natisite-type Li2TiSiO5 by r²SCAN => magnetic moment 0.00 μB per formula unit
potassium manganese iron arsenide (KMnFeAs2) in No. 67 by r²SCAN (remark: another spin order may be lower) => total magnetic moment per formula unit 3.89 μB
titanium mercury nitride (Ti8Hg6N5) in No. 164 by r²SCAN => magnetic moment per formula unit 0.00 μB
yttrium palladium silicide (YPd2Si2) in No. 139 by r²SCAN => total spin moment per formula unit 0.00 μB
lithium rhodium neptunium sulfide (Li3Rh2NpS6) in No. 12 by r²SCAN => magnetic moment per formula unit 0.00 μB
Na4BC11(BH4)2 in No. 5 by r²SCAN+rVV10 => total spin moment 0.00 μB/formula unit
Na2FeIO6 in No. 146 by r²SCAN => magnetic moment 0.00 μB/formula unit
zirconium ruthenium antimonide (Zr5RuSb2) in No. 140 by r²SCAN+rVV10 => net magnetic moment 0.00 μB per formula unit